Simulation summary

tetragonal LaRhPdSbAs (space group P4/nmm, #129) by PET-OMat-S (machine-learned potential) -> cell volume V (Z = 2) 210.3 Å³
orthorhombic ZrNiPt2 (space group Cmcm, #63) by r2SCAN -> cell volume V (16 atoms) 243.8 Å³
Ba2CaNb3O9 (space group P-3m1) by MACE-MPA-0 (machine-learned potential) -> cell volume V 208.6 Å³, number of atoms in the cell 15
tetragonal Ba3Fe2O6 (space group I4/mmm, #139) by rigid-ion Morse (force field) -> cell volume V (22 atoms) 343.3 Å³